With r²SCAN+DMFT at 600 K with a fixed double counting, paramagnetic, with an assumed rate for phonons, we obtain for CuPtO₂ in Pmmm (double counting: fixed, bands: r2scan, kelvin: 600) (remark: with mostly assumed scattering) an electrical resistivity ρ of the paramagnetic phase at 600 K from DMFT of 36 uOhm cm and a Seebeck coefficient S of the paramagnetic phase at T = 600 K from DMFT of -18 μV K⁻¹.
With r²SCAN+DMFT at 600 K with J = 1.1 eV and a fixed double counting, paramagnetic, with an assumed rate for phonons, we obtain for LaCoNi₄ in Cmmm (j: 1.1, double counting: fixed, bands: r2scan, kelvin: 600) an electrical resistivity ρ of the paramagnetic phase at 600 K from DMFT of 72.4 uOhm cm.